Calculated properties

monoclinic V2Cr2In3KCl12(001) surface (C2) by DFT (r2SCAN) => surface energy 0.21 J/m2